Calculated properties

Compound	Symmetry	Functional	Result
tetragonal MnFe3Pt12	P4/mmm	r2SCAN meta-GGA	shortest Fe–Pt bond length 2.72 Å; closest Pt–Pt contact distance 2.73 Å; shortest Mn–Pt bond length 2.76 Å
tetragonal Ba3Sr9Al4O16F4	P422	r2SCAN meta-GGA	bulk modulus under hydrostatic loading 99.2 GPa